Calculated properties

Formula; Space group; Functional; Result
trigonal TaNi2P2; P-3m1, no. 164; WC; unit cell volume (Z = 1) 66.57 Å³
CoRhBe2; Fm-3m; PBEsol; unit cell volume (Z = 4) 152.0 Å³